cubic CdTe by r2SCAN → unit cell volume (Z = 4) 282.1 Å³, volume per atom 35.26 Å³
SnIn₃Cu₈ (R3m, no. 160) by PET-MAD-S 1.6 (machine-learned potential) → unit cell volume (hexagonal axes) 531.6 Å³, number of atoms in the cell 36
Ta₂FeMnSr₂Ba₂O₁₂ (C2/m, no. 12) by r2SCAN → unit cell volume (Z = 2) 518.8 Å³
Ba₃O₄ (I4/mmm, no. 139) by r2SCAN → unit cell volume (14 atoms) 275.8 Å³